First-principles data

Ag2CdSiS4 in Pmn21 by DFT-r2SCAN -> orientationally averaged static dielectric constant ε(0) 8.9, mean energy ⟨ħω⟩ of the polar phonon modes 31 meV, mean phonon energy 25 meV
orthorhombic Au2Pd2SnBi in Cmcm by PET-OMat-S (machine-learned potential) -> lowest q = 0 optical phonon frequency ν_opt (minus sign if imaginary) 25.28 1/cm
monoclinic Pb(SH)2 in Pm by DFT-r2SCAN -> per-atom electron population of the occupied Pb(6s) states 1.9, mean energy of the filled lead 6s states measured from the valence band edge -6.89 eV, per-atom electron population of the occupied Pb(6p) states 1.5, per-atom electron population of the occupied H(1s) states 0.5, mean energy of the filled hydrogen 1s states measured from the valence band edge -4.78 eV, per-atom electron population of the occupied S(3p) states 4.6
cubic Cu2Sn in Fd-3m by SCAN -> calculated bandgap 0.0 eV